| Formula | Symmetry | Case | Functional | Surface energy [J/m2] |
|---|---|---|---|---|
| Cu3Mg5CoO9 | P-1 | (001) surface | r²SCAN | 1.16 |